Calculated properties

When the Y2IrSi2(100) surface (P4/mbm, #127) (12.9 Å thick) is calculated with HSE06, the calculated band gap is 0.00 eV.

When cubic YZn(100) grown on rhombohedral LaAlO3(01-12) is calculated with r²SCAN+rVV10, the shortest distance across is 2.11 Å.

When MgPuN2 (C2/m, #12) is calculated with r2SCAN, the distance to the next valence band of its spin is 0.05 eV.

When AgCrF7 (P2_1/m, #11) is calculated with r²SCAN+U+rVV10, the volume is 13.9 Å³ per atom.

We ran r2SCAN on MgZr3N4 (I4/mmm, #139) and found that its resistivity from phonons at 300 K (in the basal plane) is 17.72 μΩ cm, its resistivity from phonons at 300 K (along c) is 36.03 μΩ cm, its electron-phonon coupling constant λ is 0.590 and its electrons' mean free path at 300 K is 6.241 nm.

When Bi2FeGaO6 (P1, #1) is calculated with r²SCAN+U, the field gradient Vzz (Fe) is -3.10 ×10²¹ V/m², the field gradient's asymmetry (Fe) is 0.49, the field gradient Vzz (Ga) is -3.60 ×10²¹ V/m², the field gradient's asymmetry (Ga) is 0.95, the quadrupole coupling size (Ga) is 14.9 MHz and the highest NQR line (Ga) is 8.48 MHz.

We ran r²SCAN with HSE06 band edges on a Mg_Nd center in β-RbNdMo2O8 (in the growth limit that most favours this defect) and found that its formation energy with Fermi level in mid gap is 0.88 eV.

When CaZnOTe (P6_3mc, #186) is calculated with evGW0@r²SCAN, the calculated band gap is 2.97 eV.

We ran HSE06 on TiCoPtGa (F-43m, #216) and found that its calculated band gap is 0.00 eV.

We ran HSE06 on C15H14O5S (P-1, #2) and found that its calculated least direct gap is 3.57 eV and its calculated band gap with spin-orbit coupling is 3.56 eV.

We ran HSE06 with spin–orbit coupling on conduction-band electrons in Mg3TeO6 (R-3, #148) and found that its Seebeck coefficient at 300 K (doping 1e+18 per cm³) is -385 μV/K, its Seebeck coefficient at 300 K (doping 1e+19 per cm³) is -196 μV/K and its Seebeck coefficient at 300 K (doping 1e+20 per cm³) is -60 μV/K.

When a random alloy of Ba2V0.5Fe0.5O4 (P21/c) is calculated with r²SCAN+U, the mixing energy is -131.2 meV/atom, the interaction parameter is -3.673 eV per shared site, the net spin moment is 0.00 μB/atom, the density is 5.33 g/cm³ and the volume above Vegard's law is 1.6 %.

When Au5In2Sb2 (P-1, #2) is calculated with r2SCAN, the absorption of a small sphere in water (400 to 700 nm) is 9.4 μm²/μm³ and the absorption of a small sphere in water (700 to 1350 nm) is 1.9 μm²/μm³.

We ran PBEsol on Cu2ZnSiS2Se2 (Fmm2, #42) and found that its formation energy is -0.48 eV per atom.

When the Au2AgZn4(0001) surface (R-3m, #166) (20.7 Å thick) is calculated with r²SCAN+SOC, the surface energy is 0.93 J/m².

We ran r²SCANh on Sc4C3 (I-43d, #220) (ε_biax = -2.4% in the (110) plane) and found that its calculated band gap is 0.92 eV.

When Pd5HgP (P4/mmm, #123) is calculated with r2SCAN, the volume is 15.7 Å³ per atom.

When the inner-shell 3d5/2 electrons of In atoms in ordered In0.25Al0.75P (P-43m, #215) is calculated with HSE06, the binding energy from the valence band top is 440.75 eV.

We ran r2SCAN on SrAg2VS4 (I222, #23) and found that its quadrupole coupling size (S) is 8.66 MHz and its highest NQR line (S) is 4.50 MHz.

We ran HSE06 on EuAgAs (P6_3/mmc, #194) (remark: doubtful: it includes the strain energy of another functional's geometry) and found that its formation energy is -0.89 eV per atom.

When FeSbO4 (Cmmm, #65) is calculated with r²SCAN+U (remark: without LO-TO splitting), the highest zone-center phonon frequency is 759 cm⁻¹.

When TiPd14Sn (P4/mmm, #123) is calculated with r2SCAN, the resistivity times mean free path along worst axis is 13.6 ×10⁻¹⁶ Ω m².

When ZrRu3Ga2 (P-3m1, #164) is calculated with r2SCAN, the field gradient Vzz (Zr) is 2.58 ×10²¹ V/m², the field gradient's asymmetry (Zr) is 0.00, the quadrupole coupling size (Zr) is 11.0 MHz, the highest NQR line (Zr) is 3.29 MHz, the field gradient Vzz (Ga) is -0.09 ×10²¹ V/m² and the field gradient's asymmetry (Ga) is 0.00.

When ZrAl5 (Cmmm, #65) is calculated with r2SCAN, the states at the Fermi level per eV per atom of its element (Zr 4d) is 1.01 and the states at the Fermi level per eV per atom of its element (Al 3p) is 0.29.